Simulation summary

r2SCAN gives Cu3Au2Be2 (C2/m) a mean Bader charge (Cu) of -0.17 e, a mean Bader charge (Au) of -1.24 e and a mean Bader charge (Be) of 1.50 e. r²SCAN+rVV10 predicts that C16H26Cl4N2O8Pt (P-1) has a mean Bader charge (N) of -1.04 e, a mean Bader charge (H) of 0.26 e, a mean Bader charge (Pt) of 0.55 e, a mean Bader charge (C) of 0.42 e, a mean Bader charge (O) of -1.22 e and a mean Bader charge (Cl) of -0.54 e. r2SCAN predicts that TiIrZn3 (P2_1/m) has a mean Bader charge (Ti) of 1.49 e, a mean Bader charge (Ir) of -1.53 e and a mean Bader charge (Zn) of 0.01 e. r²SCAN+rVV10 predicts that Na2MnGe2Se6 (I4/mcm) has a mean Bader charge (Na) of 0.87 e, a mean Bader charge (Mn) of 1.13 e, a mean Bader charge (Ge) of 1.01 e and a mean Bader charge (Se) of -0.81 e. r2SCAN predicts that Sc6MnIr5 (Cmmm) has a mean Bader charge (Sc) of 1.60 e, a mean Bader charge (Mn) of -0.15 e and a mean Bader charge (Ir) of -1.89 e. r2SCAN gives YTc2 (P63/mmc) a mean Bader charge (Y) of 1.56 e and a mean Bader charge (Tc) of -0.78 e. r2SCAN predicts that Pd4Au2Zn3 (C2/m) has a mean Bader charge (Pd) of -0.26 e, a mean Bader charge (Au) of -0.32 e and a mean Bader charge (Zn) of 0.56 e. r²SCAN+rVV10 gives C2H16B9N (P2_1) a mean Bader charge (C) of 0.54 e, a mean Bader charge (H) of -0.46 e, a mean Bader charge (B) of 0.88 e and a mean Bader charge (N) of -1.61 e.